Compound & Space group & Case & Functional & Calculated band gap [eV] \\
\hline
RuZrTe & F-43m & - & hybrid DFT (HSE06) & 1.75 \\
double perovskite barium magnesium tungstate & - & - & hybrid DFT (HSE06) & 4.34 \\
Y-211 (Y211) & - & - & HSE06+D3 & 3.82 \\
Cs2MgI2Cl2 & I4/mmm & - & HISS & 5.06 \\
Al$_5$GaP$_6$ & C222 & - & M08-HX & 4.15 \\
Y2SeS2 & Immm & - & r2SCAN+rVV10 & 2.17 \\
Hg0.371Mg0.629Te & F-43m & random alloy & hybrid DFT (HSE06) & 1.80 \\
ScNb2O6 & P21/c & - & hybrid DFT (HSE06) & 0.00 \\
HfSc$_3$ & P2$_1$/m & - & DFT (r2SCAN) & 0.00 \\
Cd$_3$GeS$_3$Te & Amm2 & under biaxial strain of -3% in the (001) plane & DFT-LDA & 0.67 \\
InGa$_2$B$_3$N$_6$ & P-62m & - & HSE06+D3 & 1.97 \\
AgMoO$_6$P & P2$_1$/c & - & hybrid DFT (HSE06) & 3.36 \\